Simulation summary

According to r2SCAN+rVV10, InBiNa$_{2}$Te$_{4}$ (space group P2/m) has a hull distance of 22 meV per atom, an E$_{coh}$ per atom of 2.85 eV atom⁻¹, a volumetric mass density of 5.89 g/cm^3 and a formation energy E$_{f}$ calculated with spin–orbit coupling (SOC) of -0.629 eV atom⁻¹.